Simulation summary

r2SCAN with HSE06 band edges predicts that H_i in MgB7 (magnesium heptaboride) (Imma) (optimal growth conditions for forming the defect) has a defect formation energy E^f for a mid-gap Fermi level of 0.95 eV.
r2SCAN+rVV10 with HSE06 band edges predicts that Sr on Ag's site in AgAl3As2Te2 (P-4m2) (in the growth that favours it most) has a defect formation energy E^f for a mid-gap Fermi level of 2.08 eV.
r2SCAN with HSE06 band edges gives C on As's site in chalcopyrite ZnGeAs2 (I-42d) (in the growth that favours it most) a defect formation energy E^f for a mid-gap Fermi level of 2.04 eV.
r2SCAN+rVV10 with HSE06 band edges predicts that I_Te in GeInTe3 (R-3) (optimal growth conditions for forming the defect) has a defect formation energy E^f for a mid-gap Fermi level of 0.75 eV.
r2SCAN with HSE06 band edges predicts that Pr_La in LaCuOS (lanthanum copper oxysulfide) (P4/nmm) (optimal growth conditions for forming the defect) has a defect formation energy E^f for a mid-gap Fermi level of 0.00 eV.
r2SCAN+rVV10 with HSE06 band edges predicts that N_Te in hexagonal gallium(II) telluride (P63/mmc) (optimal growth conditions for forming the defect) has a defect formation energy E^f for a mid-gap Fermi level of 1.88 eV.
r2SCAN+rVV10 with HSE06 band edges gives V_Er in CdCsErTe3 (Cmcm) (optimal growth conditions for forming the defect) (remark: further charges may be stable) a defect formation energy E^f for a mid-gap Fermi level of 0.83 eV.
r2SCAN with HSE06 band edges predicts that Ca vacancy in Ca4NiO6 (R-3c) (site 6a at 0 0 0.25, in equilibrium with the phases into which the crystal would decompose) (remark: further charges may be stable) has a defect formation energy E^f for a mid-gap Fermi level of 2.20 eV.
r2SCAN+rVV10 with HSE06 band edges gives N on Se's site in ScSiSe3 (R-3) (in the growth that favours it most) (remark: further charges may be stable) a defect formation energy E^f for a mid-gap Fermi level of 2.77 eV.
r2SCAN+rVV10 with HSE06 band edges predicts that Mg_Li in LiO2Rb5Te (P4/mmm) (optimal growth conditions for forming the defect) has a defect formation energy E^f for a mid-gap Fermi level of 1.18 eV.
r2SCAN with HSE06 band edges gives V_Sr in GaS5ScSr2 (Cmc21) (Wyckoff site 4a, (x, y, z) = (0, 0.12, 0), atomic chemical potentials minimizing the defect formation energy) (remark: further charges may be stable) a defect formation energy E^f for a mid-gap Fermi level of 1.23 eV.
r2SCAN+rVV10 with HSE06 band edges predicts that Ho_Pr in CsPrS2 (R-3m) (optimal growth conditions for forming the defect) has a defect formation energy E^f for a mid-gap Fermi level of 0.16 eV.
r2SCAN with HSE06 band edges predicts that Al_B in Al7BN8 (Cm) (optimal growth conditions for forming the defect) (remark: further charges may be stable; Its formation energy is below zero at every Fermi level, so either the crystal takes up this defect in bulk, or a competing phase that would limit it isn't listed) has a defect formation energy E^f for a mid-gap Fermi level of -2.35 eV.
r2SCAN+rVV10 with HSE06 band edges gives V_H in C6H6NNaO3S (P21/c) (4e site (0.14, 0.08, 0.8), in equilibrium with the decomposition products of the host) (remark: further charges may be stable) a defect formation energy E^f for a mid-gap Fermi level of 0.99 eV.
r2SCAN with HSE06 band edges gives Vac_S in Cu3STe3V (R3m) (optimal growth conditions for forming the defect) a defect formation energy E^f for a mid-gap Fermi level of 2.87 eV.
r2SCAN with HSE06 band edges predicts that B_Al in Al3BC3 (P63cm) (4b site (1/3, 2/3, 0.03), under the growth conditions most favorable for the defect) has a defect formation energy E^f for a mid-gap Fermi level of 1.67 eV.
r2SCAN with HSE06 band edges gives F_O in Co3O6Y (C2/m) (8j site at (0.23, 0.33, 0.69), in equilibrium with the host's decomposition products) (remark: further charges may be stable) a defect formation energy E^f for a mid-gap Fermi level of 2.20 eV.
r2SCAN with HSE06 band edges predicts that Sn_Ga in Ga3Ru (P42/mnm) (8j site at (0.35, 0.35, 0.27), most favorable growth conditions for the defect) has a defect formation energy E^f for a mid-gap Fermi level of 0.32 eV.
r2SCAN+rVV10 with HSE06 band edges predicts that H_i in cinnabar (mercuric sulfide) (optimal growth conditions for forming the defect) has a defect formation energy E^f for a mid-gap Fermi level of 1.08 eV.
r2SCAN with HSE06 band edges predicts that Er_Ca in antiperovskite Ca3OSn (Pm-3m) (optimal growth conditions for forming the defect) has a defect formation energy E^f for a mid-gap Fermi level of 0.10 eV.
r2SCAN with HSE06 band edges predicts that Er on Bi's site in Bi2In4S9 (P-3c1) (in the growth that favours it most) has a defect formation energy E^f for a mid-gap Fermi level of 0.05 eV.
r2SCAN with HSE06 band edges predicts that Dy_La in monoclinic lanthanum tantalate (P21/c) (optimal growth conditions for forming the defect) (remark: further charges may be stable) has a defect formation energy E^f for a mid-gap Fermi level of 0.48 eV.
r2SCAN with HSE06 band edges predicts that Mg_Cu in 3R-CuO2Rh (optimal growth conditions for forming the defect) (remark: further charges may be stable) has a defect formation energy E^f for a mid-gap Fermi level of 2.34 eV.
r2SCAN with HSE06 band edges gives interstitial H in Al2Sn(BO3)2F2 (I41/amd) (in the growth that favours it most) a defect formation energy E^f for a mid-gap Fermi level of 1.98 eV.